{"compound": "WO2F2", "space_group": "Pmc21", "method": "r2SCAN+rVV10", "electron mass (along c) [m_e]": 0.39, "electron mass (along b) [m_e]": 1.1}